Y4AsBiSb2 (Cmmm), -3.6% biaxial strain in the (001) plane, other dimensions held
functional: DFT-HSE06
density of states within about 0.2 eV of the Fermi level: 0.099 states/eV per atom
energy relative to the unstrained cell: 40.19 meV/atom
mean in-plane stress, positive in tension: -6.737 GPa

Zr₂Ni₆Zn (C2/m)
functional: DFT-r2SCAN
plasma frequency: 2.77 eV
rms Fermi velocity: 2.54 ×10⁵ m/s
resistivity times mean free path: 17.8 ×10⁻¹⁶ Ω m²
lowest plasma frequency: 2.43 eV
highest plasma frequency: 3.16 eV
resistivity times mean free path along best axis: 14.5 ×10⁻¹⁶ Ω m²